Simulation summary

CsRb2AsCl6 (P21/c, #14); r2SCAN+rVV10; mean Bader charge (Cs) 0.87 e; mean Bader charge (Rb) 0.87 e; mean Bader charge (As) 1.38 e; mean Bader charge (Cl) -0.66 e
TiSe (Pnma, #62); DFT (r2SCAN); mean Bader charge (Ti) 1.29 e; mean Bader charge (Se) -1.29 e
Heusler Rh2MnPb; DFT (r2SCAN); mean Bader charge (Rh) -0.62 e; mean Bader charge (Mn) 0.85 e; mean Bader charge (Pb) 0.39 e
SrAlF6 (Fm-3m, #225); DFT (r2SCAN); mean Bader charge (Sr) 1.77 e; mean Bader charge (Al) 2.64 e; mean Bader charge (F) -0.74 e
LaHfAs2 (R-3m, #166); DFT (r2SCAN); mean Bader charge (La) 1.54 e; mean Bader charge (Hf) 1.80 e; mean Bader charge (As) -1.67 e
La2Pd6Ga (R-3m, #166); DFT (r2SCAN); mean Bader charge (La) 1.59 e; mean Bader charge (Pd) -0.59 e; mean Bader charge (Ga) 0.38 e
Rb2SrCdI6 (R-3, #148); r2SCAN+rVV10; mean Bader charge (Rb) 0.85 e; mean Bader charge (Sr) 1.53 e; mean Bader charge (Cd) 0.94 e; mean Bader charge (I) -0.70 e
FeTa2F12 (P-1, #2); r2SCAN+U+rVV10; mean Bader charge (Fe) 1.66 e; mean Bader charge (Ta) 3.28 e; mean Bader charge (F) -0.69 e
CsU2O4F5 (Cmcm); DFT (r2SCAN); mean Bader charge (Cs) 0.94 e; mean Bader charge (U) 3.20 e; mean Bader charge (O) -0.91 e; mean Bader charge (F) -0.74 e
V3MoRu2 (P4/mmm, #123); DFT (r2SCAN); mean Bader charge (V) 0.97 e; mean Bader charge (Mo) -0.58 e; mean Bader charge (Ru) -1.16 e
MoO3 (R3c, #161); DFT (r2SCAN); mean Bader charge (Mo) 2.88 e; mean Bader charge (O) -0.96 e
PuMg2H7 (P41212, #92); DFT (r2SCAN); mean Bader charge (Pu) 1.71 e; mean Bader charge (Mg) 1.69 e; mean Bader charge (H) -0.73 e
RbK2Gd(AsO4)2 (P-3m1, #164); DFT (r2SCAN); mean Bader charge (Rb) 0.88 e; mean Bader charge (K) 0.86 e; mean Bader charge (Gd) 2.24 e; mean Bader charge (As) 2.81 e; mean Bader charge (O) -1.31 e
Fe2NbGa (P4/mmm, #123); DFT (r2SCAN); mean Bader charge (Fe) -0.27 e; mean Bader charge (Nb) 0.80 e; mean Bader charge (Ga) -0.26 e
NaMg2InF8 (Cmmm, #65); DFT (r2SCAN); mean Bader charge (Na) 0.90 e; mean Bader charge (Mg) 1.80 e; mean Bader charge (In) 2.21 e; mean Bader charge (F) -0.84 e
Ti2O3F (Pmn21, #31); r2SCAN+U; mean Bader charge (Ti) 2.27 e; mean Bader charge (O) -1.25 e; mean Bader charge (F) -0.80 e
D019 MgCd3 (P63/mmc); DFT (r2SCAN); mean Bader charge (Mg) 1.52 e; mean Bader charge (Cd) -0.51 e
YCo2Al3 (P6/mmm, #191); DFT (r2SCAN); mean Bader charge (Y) 1.67 e; mean Bader charge (Co) -2.50 e; mean Bader charge (Al) 1.11 e
MoRh4Zn3 (P4/mmm, #123); DFT (r2SCAN); mean Bader charge (Mo) 1.01 e; mean Bader charge (Rh) -0.57 e; mean Bader charge (Zn) 0.42 e
Li4CrWPo2O12 (P1, #1); DFT (r2SCAN); mean Bader charge (Li) 0.90 e; mean Bader charge (Cr) 2.23 e; mean Bader charge (W) 3.12 e; mean Bader charge (Po) 2.41 e; mean Bader charge (O) -1.15 e
Li8LuO6 (R-3); DFT (r2SCAN); mean Bader charge (Li) 0.88 e; mean Bader charge (Lu) 2.17 e; mean Bader charge (O) -1.53 e
C14H15NO6 (P-1, #2); r2SCAN+rVV10; mean Bader charge (C) 0.32 e; mean Bader charge (H) 0.06 e; mean Bader charge (O) -0.95 e; mean Bader charge (N) 0.35 e
Ag15InSn4 (P4/mmm, #123); DFT (r2SCAN); mean Bader charge (Ag) -0.10 e; mean Bader charge (In) 0.43 e; mean Bader charge (Sn) 0.25 e
Ti3TaAl2C2 (P3m1, #156); DFT (r2SCAN); mean Bader charge (Ti) 1.44 e; mean Bader charge (Ta) 1.02 e; mean Bader charge (Al) -0.64 e; mean Bader charge (C) -2.03 e